Task: estimate the r2SCAN+D4 result for S$_{4}$I (space group P2/c) (anion: I).
Answer: ΔE$_{rxn}$ for hydrolytic decomposition yielding HI 0.76 eV per H₂O